Simulation summary

crystal	symmetry	theory	γ_surf [J m-2]
(001) Y4PtTe surface	Pnma, No. 62	r²SCAN	0.8